Compound  Symmetry  Case  Theory  Result
In2TeSe2  I41md  N on Te's site  HSE  (-/0) level relative to the valence band maximum 1.46 eV; (-/0) level's depth below the conduction band minimum 0.75 eV
Cr1 Mn3 Se6  R-3  -  r²SCAN  3d-projected electron count per Mn site in the occupied bands 5.3; centroid of the occupied Mn 3d PDOS (EF = 0) -3.62 eV; 3d-projected electron count per Cr site in the occupied bands 4.8; centroid of the occupied Cr 3d PDOS (EF = 0) -2.50 eV; 4p-projected electron count per Se site in the occupied bands 4.7; centroid of the occupied Se 4p PDOS (EF = 0) -3.29 eV